First-principles data

Ba1 Bi1 Cu2 Sb1 (space group P4/nmm), (112) surface, slab: large by r2SCAN -> r2SCAN-calculated sulfur adsorption energy ΔE_S -1.23 eV